We ran r2SCAN+U on chrysoberyl-type beryllium chromite and found that its magnetic moment per atom is 0.00 μB per atom. When AgCoSbTe$_3$ (P2$_1$, #4) is calculated with r2SCAN+rVV10, the calculated band-gap energy is 0.00 eV. We ran MN12-SX on C$_4$H$_8$N$_2$O$_4$ (C2/m, #12) and found that its calculated min. direct gap is 4.729 eV. When Zr$_3$AgZn$_2$ (P4/mmm, #123) is calculated with r²SCAN, the atomic volume is 18.9 A^3/atom. When Y2FeNi9 (Cmmm) is calculated with r2SCAN + spin-orbit coupling, the μ₀M_spin is 0.44 T. We ran r2SCAN+rVV10 with HSE06 band edges on interstitial Tb in KTbS2 (R-3m) (remark: 4f levels left out) and found that its (+/0) charge transition level above the VBM is 2.87 eV and its (+/0) charge transition level below the CBM is 0.33 eV. When $\mathrm{Li_{i}}$ migration in cadmium telluride (CdTe) (zinc-blende, q=+1) is calculated with HSE (remark: this method missed its lab check), the energy barrier for migration in three dimensions is 0.30 eV. When p-type conduction in Pt$_3$Ge (I4/mcm, #140) is calculated with HSE06 + spin-orbit coupling, the Seebeck coefficient S at T = 900 K and doping concentration 1e+18 cm⁻³ is 23 μV/K, the Seebeck coefficient S at T = 900 K and doping concentration 1e+19 cm⁻³ is 24 μV/K, the Seebeck coefficient S at T = 900 K and doping concentration 1e+20 cm⁻³ is 34 μV/K and the Seebeck coefficient S at T = 900 K and doping concentration 1e+21 cm⁻³ is 86 μV/K. When SrMgPt$_2$Zn$_2$ (P$\bar{3}$m1, #164) is calculated with r²SCAN, the DOS at E$_F$ is 0.34 per eV per atom. We ran r²SCAN on BaGa$_2$O(BO$_3$)$_2$ (R32, #155) and found that its E$_{hull}$ is 55 meV/atom, its cohesive energy per atom is 5.85 eV/atom and its mass density is 3.63 g/cc. When La5Sn2Te2 (Cmce) is calculated with r2SCAN+rVV10, the calculated band-gap energy is 0.00 eV. We ran r2SCAN+rVV10 and r2SCAN on GaSiAsSe (P3m1, #156) and found that its elastic tensor component C$_{11}$ is 128 GPa, its elastic tensor component C$_{12}$ is 28.7 GPa, its elastic tensor component C$_{13}$ is 12.3 GPa, its elastic tensor component C$_{33}$ is 26.8 GPa, its elastic tensor component C$_{44}$ is 8.8 GPa and its elastic tensor component C$_{14}$ is -5.0 GPa. When Ti$_2$NbMn$_3$ (P4/mmm, #123) (-2.25% uniaxial strain along [001]) is calculated with r²SCAN (remark: doubtful: two programs disagree under PBEsol), the refractive index n (λ = 589 nm) is 5.056 and the k at 589 nm is 3.221. We ran r2SCAN+U on Bi$_2$FeTiO$_6$ (P2$_1$/c, #14) and found that its zz component of the Ti electric-field-gradient tensor in its principal axis system is 1.21 ×10²¹ V/m², its Ti quadrupolar asymmetry parameter η$_Q$ is 0.40, its magnitude of C$_Q$(Ti) is 7.20 MHz and its highest nuclear quadrupole resonance frequency of titanium is 1.52 MHz. When MnInSi (P4/nmm) is calculated with r²SCAN, the mass density is 6.39 g/cc, the ΔE vs. competing phases is 166 meV/atom, the cohesive energy per atom is 3.49 eV/atom and the density of states at the Fermi level is 0.44 per eV per atom. When CaLa$_2$Se$_4$ (P2/m, #10) (at 300 K) is calculated with r2SCAN+rVV10, the ω at 50% κ$_{ph}$ accumulation is 46 cm-1 and the ω at 90% κ$_{ph}$ accumulation is 110 cm-1. We ran r²SCAN on Zr$_5$GeBi$_2$ (Pbam, #55) and found that its mean Zr Bader volume is 18.3 Å3, its mean Ge Bader volume is 27.1 Å3 and its mean Bi Bader volume is 32.6 Å3. We ran r2SCAN+rVV10 on P21 HfZrO4(001) [ferroelectric hafnia (100)] on Pnma Ca2Sn(001), fit 2 and found that its W$_{sep}$ is 1.53 J/m2, its minimum interfacial distance is 2.18 angstrom and its dipole potential step across the interface is 0.711 eV. We ran r2SCAN shifted to the HSE06 gap on Li2LaCeO2Se2 (P4mm) and found that its refractive index for 589 nm light polarised normal to the c axis is 2.16 and its refractive index at 589 nm for light polarized along c is 2.10. We ran r2SCAN + spin-orbit coupling on Ba$_3$Si$_4$P$_6$ (P2$_1$/m, #11) (remark: The undoped crystal's own electrons and holes change the coefficient by 10 μV/K or more up to 10¹⁹ per cm³ at 900 K, and the second set's often at heavier doping and lower temperature too. Those values hang on the gap, and on giving electrons and holes the same relaxation time. r2SCAN usually makes a gap too narrow. HSE06 gives these bands a gap of 1.08 eV) and found that its thermoelectric power of the undoped crystal along its lowest-resistivity direction at 600 K is -546 μV/K, its thermoelectric power of the undoped crystal along its lowest-resistivity direction at 900 K is -454 μV/K, its 600 K undoped thermopower along the axis of second-highest σ is 445 μV/K, its 900 K undoped thermopower along the axis of second-highest σ is 368 μV/K, its undoped Seebeck coefficient along the third-best conducting direction at 600 K is 207 μV/K and its undoped Seebeck coefficient along the third-best conducting direction at 900 K is 94 μV/K. We ran r2SCAN+rVV10 on MoSe4 (P1) and found that its calculated direct band gap is 1.26 eV. When YSc$_2$HfN$_4$ (P2/m, #10) is calculated with r²SCAN, the atomic volume is 12.2 A^3/atom. When Sr (Fm-3m) is calculated with r2SCAN, with independent particles, the extinction coefficient κ of the film at a wavelength of 193 nm is 1.03 and the refractive index n of the film at 193 nm is 0.70. We ran r²SCAN on YRh4GaSn2 (R-3m) and found that its shear modulus G is 35.3 GPa, its modulus of elasticity in tension is 97.3 GPa, its Poisson's coefficient ν is 0.38, its mass density is 9.82 g/cc, its bulk modulus B is 120 GPa and its Ranganathan–Ostoja-Starzewski anisotropy index is 1.3.